Calculated properties

[HSE06] Y2RuSi (space group Amm2): volume of the conventional unit cell (Z = 2) = 173.7 Å³, volume per atom = 21.71 Å³
[r2SCAN] chalcopyrite lithium selenoindate (space group I-42d): volume of the unit cell = 420.6 Å³, number of atoms in the cell = 16
[PET-MAD-S 1.6 (machine-learned potential)] ZrWO5 (space group Pm): volume of the unit cell = 94.91 Å³, number of atoms in the cell = 7
[PBEsol] V4TiO8 (space group C2/m) (remark: not the ground state): conventional cell volume = 271.5 Å³, number of formula units Z = 2
[HSE06] Sb3Te4 (space group P63/m): volume of the unit cell = 481.4 Å³, number of formula units Z = 2, volume per atom = 34.39 Å³
[r2SCAN] NiCu (space group R-3m): unit cell volume (hexagonal axes) = 131.3 Å³, number of atoms in the cell = 12
[r2SCAN+D3(BJ)] HfTaSe4 (space group P-3m1): cell volume (Z = 1) = 141.1 Å³
[MACE-MPA-0 (machine-learned potential)] TiTa (space group Cmmm): cell volume = 70.13 Å³, number of atoms in the cell = 4
[PBE] TaAlN2 (space group P-6): cell volume V (12 atoms) = 128.3 Å³
[r2SCAN] LiBeSbF6 (space group P21): unit-cell volume (Z = 2) = 234.5 Å³
[r2SCANh] CuSO4 (space group C2/c): conventional cell volume (24 atoms) = 305.3 Å³
[PBE] LiSnTeSe (space group R3m): volume of the unit cell (hexagonal axes, Z = 3) = 302.7 Å³
[r2SCAN+U] La2NiIrO6 (space group P-1): unit cell volume = 123.3 Å³, number of atoms in the cell = 10
[PET-OMat-S (machine-learned potential)] GaB2Sb3 (space group P3m1): unit cell volume (Z = 1) = 130.9 Å³
[PBEsol] HfTiW2Mo2 (space group Imm2): conventional cell volume = 206.1 Å³, number of formula units Z = 2
[LDA] orthorhombic nickel monogermanide: unit cell volume (8 atoms) = 102.3 Å³
[MEAM (force field)] Co4Ni2Al9 (space group R3): volume of the unit cell (hexagonal axes, Z = 3) = 620.9 Å³
[r2SCAN] Pd8Sn2Bi (space group C2/m): volume of the unit cell = 373.8 Å³, number of formula units Z = 2, volume per atom = 16.99 Å³
[r2SCAN] SrAuGe (space group I41md): conventional cell volume (12 atoms) = 301.4 Å³, volume per atom = 25.12 Å³
[r2SCAN] Li3Al (space group Fm-3m): conventional cell volume (Z = 4) = 272.3 Å³
[PBEsol] BaMg2Bi2 (space group C2/m): unit cell volume (Z = 2) = 333.0 Å³, volume per atom = 33.30 Å³
[r2SCAN] ScZrF7 (space group P42nm): unit cell volume (Z = 2) = 249.8 Å³
[r2SCAN] ScC (scandium monocarbide) (space group Cmcm): unit-cell volume = 103.6 Å³, number of formula units Z = 4
[PET-OMat-S (machine-learned potential)] SnSi5 (space group P-3m1): volume of the unit cell = 269.2 Å³, number of atoms in the cell = 12, volume per atom = 22.43 Å³
[rSCAN] Mg2ZrN2 (space group P-3m1): cell volume V = 67.98 Å³, number of atoms in the cell = 5, volume per atom = 13.60 Å³
[MACE-MPA-0 (machine-learned potential)] WHfO4 (space group Cmmm) (remark: doubtful: it relaxed to a cell whose proportions differ from the given one's by over 8%): unit cell volume (12 atoms) = 152.0 Å³
[r2SCAN+rVV10] Na3Ho2ScTe6 (space group C2/m): unit-cell volume (Z = 2) = 718.8 Å³
[PET-MAD-S 1.6 (machine-learned potential)] ZrO2 (zirconium(IV) oxide) (space group C2/m): cell volume V (Z = 6) = 268.6 Å³
[PBEsol] WAl3 (space group P4/mmm): cell volume = 62.22 Å³, number of atoms in the cell = 4
[r2SCAN] Mn2Mo3O8 (space group P63mc): volume of the conventional unit cell (Z = 2) = 296.1 Å³, volume per atom = 11.39 Å³
[SevenNet-0 (machine-learned potential)] Zn2Hg2SeS3 (space group P1): cell volume = 193.7 Å³, number of formula units Z = 1
[r2SCAN] Li8O(BO3)2 (space group P-1): conventional cell volume (Z = 1) = 145.9 Å³